Computed values

cubic HoTl in No. 221, (321) surface by r²SCAN → surface energy 0.90 J/m²
tetragonal CdO₄Zn₃ in No. 121, (110) surface by r²SCAN → surface energy 1.06 J/m²
tetragonal LaRu₃Ta₂ in No. 123, (110) surface, 6.6 Å thick by TM (remark: doubtful: it includes the strain energy of another functional's geometry) → surface energy 2.35 J/m²
tetragonal Al₃CdSb₄ in No. 121, (103) surface by r²SCAN → surface energy 0.51 J/m²
UB2 in P6/mmm, (10-11) surface by r²SCAN → surface energy 2.45 J/m²